quaternary Heusler MnCoNiSn, 119Sn Mössbauer parameters | r²SCAN | isomeric shift of Sn referred to CaSnO<sub>3</sub> or SnO<sub>2</sub>: 1.25 mm/s | Sn quadrupole splitting: 0.00 mm/s
Mg<sub>2</sub>Ni<sub>3</sub>Ir in R-3m | r²SCAN | ε′(633 nm): -11 | optical dielectric constant (imaginary part, 633 nm): 20
Y<sub>2</sub>MnGa<sub>6</sub> in Fm-3m | r²SCAN | closest Mn–Ga contact distance: 2.47 Å | closest Y–Ga contact distance: 3.10 Å
Au<sub>2</sub>AgZn in P4/mmm | AM05 | enthalpy of formation: -0.16 eV per atom
CaTiGe<sub>2</sub>O<sub>7</sub> in C2, O-site F (FO) (site 2 of 4), 1 in 21 | SevenNet-l3i5 (machine-learned potential) | energy of substitution: -0.22 eV
P21/c Sr2B2O5(001) on F-43m AlP(110) | r2SCAN+rVV10 with HSE06 band edges | valence band offset of Sr<sub>2</sub>B<sub>2</sub>O<sub>5</sub> with respect to AlP: -3.88 eV | conduction band offset of Sr<sub>2</sub>B<sub>2</sub>O<sub>5</sub> with respect to AlP: 0.0227 eV
KIn<sub>3</sub>F<sub>4</sub> in Pm | AM05 | orientationally averaged effective hole mass (harmonic average): 1.007 m₀
Tl2PdClBr3 in Amm2, neutral Br vacancy (site 2 of 2), 28-atom cell | r²SCAN | average outward breathing displacement of the defect's nearest neighbours: 0.189 Å | maximum host-atom displacement Δr<sub>max</sub>: 0.300 Å